Simulation summary

At the r2SCAN+rVV10 shifted to the HSE06 gap level, SmTlGeBr6 (space group P312) shows a refractive index at 589 nm (across c) of 2.18 and a refractive index at 589 nm (along c) of 2.14. At the r2SCAN+rVV10 shifted to the HSE06 gap level, CsLiGd2S4 (space group Cmcm) shows a refractive index at 589 nm (along a) of 2.42, a refractive index at 589 nm (along b) of 2.35 and a refractive index at 589 nm (along c) of 2.39. According to r2SCAN shifted to the HSE06 gap, AlCeH6 (space group R-3m) has a refractive index at 589 nm (across c) of 2.17 and a refractive index at 589 nm (along c) of 2.20. At the r2SCAN shifted to the HSE06 gap level, SrNb4O11 (space group P6322) shows a refractive index at 589 nm (across c) of 2.29 and a refractive index at 589 nm (along c) of 2.38. At the r2SCAN+rVV10 shifted to the HSE06 gap level, Er2BaSe4 (space group Pnma) shows a refractive index at 589 nm (along a) of 2.62, a refractive index at 589 nm (along b) of 2.69 and a refractive index at 589 nm (along c) of 2.67. At the r2SCAN shifted to the HSE06 gap level, RaBAsO5 (space group P3121) shows a refractive index at 589 nm (across c) of 1.71 and a refractive index at 589 nm (along c) of 1.73. At the r2SCAN shifted to the HSE06 gap level, Cr3NdCs3O12 (space group C2/c) shows a refractive index at 589 nm (at 54° from a) of 1.91, a refractive index at 589 nm (along b) of 1.93 and a refractive index at 589 nm (at 36° from c) of 1.96. According to r2SCAN+U+rVV10 shifted to the HSE06 gap, FeAgK2Cl6 (space group P2_1/c) has a refractive index at 589 nm (along a) of 2.25, a refractive index at 589 nm (along b) of 2.28 and a refractive index at 589 nm (perpendicular to the ab plane) of 2.31. At the r2SCAN+rVV10 shifted to the HSE06 gap level, AlGaMnSe4 (space group I-4) shows a refractive index at 589 nm (across c) of 2.59 and a refractive index at 589 nm (along c) of 2.58. At the r2SCAN shifted to the HSE06 gap level, Na2HgGeO4 (space group Pmn21) shows a refractive index at 589 nm (along a) of 1.96, a refractive index at 589 nm (along b) of 1.84 and a refractive index at 589 nm (along c) of 1.88. According to r2SCAN shifted to the HSE06 gap, ordered Ge0.4375Si0.5625 (space group P1) has a refractive index at 589 nm (at 4° from a) of 4.09, a refractive index at 589 nm (along b) of 4.09 and a refractive index at 589 nm (nearly perpendicular to the ab plane) of 4.12. According to r2SCAN+rVV10 shifted to the HSE06 gap, SnScCuTe3 (space group Pnma) has a refractive index at 589 nm (along a) of 5.61, a refractive index at 589 nm (along b) of 6.33 and a refractive index at 589 nm (along c) of 5.69. At the r2SCAN+rVV10 shifted to the HSE06 gap level, GeBi2Po4 (space group R-3m) shows a refractive index at 589 nm (across c) of 2.41 and a refractive index at 589 nm (along c) of 2.96. According to r2SCAN shifted to the HSE06 gap, ZrSc2Na2S6 (space group C2/m) has a refractive index at 589 nm (perpendicular to the ab plane) of 2.38, a refractive index at 589 nm (along a) of 2.72 and a refractive index at 589 nm (along b) of 2.73. According to r2SCAN shifted to the HSE06 gap, laurionite-type PbOHI has a refractive index at 589 nm (along a) of 2.38, a refractive index at 589 nm (along b) of 2.42 and a refractive index at 589 nm (along c) of 2.50. According to r2SCAN shifted to the HSE06 gap, MnHC2O3 (space group P2_1/c) has a refractive index at 589 nm (at 5° from a) of 1.77, a refractive index at 589 nm (along b) of 2.04 and a refractive index at 589 nm (nearly perpendicular to the ab plane) of 2.22. According to r2SCAN+rVV10 shifted to the HSE06 gap, C3H16Cd2N2O14S3 (space group P-1) has a refractive index at 589 nm (at 29° from a) of 1.61, a refractive index at 589 nm (at 48° from c) of 1.62 and a refractive index at 589 nm (at 52° from c) of 1.62. According to r2SCAN shifted to the HSE06 gap, Cs2ZnO2 (space group P21/c) has a refractive index at 589 nm (along b) of 1.86, a refractive index at 589 nm (at 45° from c) of 1.86 and a refractive index at 589 nm (at 18° from a) of 1.89. According to r2SCAN shifted to the HSE06 gap + SOC, Sb2TeSe2 (space group R3m) has a refractive index at 589 nm (across c) of 4.81 and a refractive index at 589 nm (along c) of 6.24. According to r2SCAN+U+rVV10 shifted to the HSE06 gap, FeCoBrCl4 (space group C2/m) has a refractive index at 589 nm (along b) of 1.96, a refractive index at 589 nm (at 4° from a) of 1.99 and a refractive index at 589 nm (nearly perpendicular to the ab plane) of 2.15. According to r2SCAN shifted to the HSE06 gap, ordered Na0.5Li0.5YS2 (space group Imma) has a refractive index at 589 nm (along a) of 2.36, a refractive index at 589 nm (along b) of 2.35 and a refractive index at 589 nm (along c) of 2.35. At the r2SCAN shifted to the HSE06 gap level, Cs7Ca4(N3)15 (space group P-1) shows a refractive index at 589 nm (at 51° from c) of 1.61, a refractive index at 589 nm (at 32° from a) of 1.76 and a refractive index at 589 nm (at 26° from b) of 2.07. At the r2SCAN+U shifted to the HSE06 gap level, FeBi2CaO6 (space group R3) shows a refractive index at 589 nm (across c) of 2.55 and a refractive index at 589 nm (along c) of 2.43. According to r2SCAN shifted to the HSE06 gap, V2Ba2OSe2F2 (space group I4/mmm) has a refractive index at 589 nm (across c) of 2.36 and a refractive index at 589 nm (along c) of 2.16.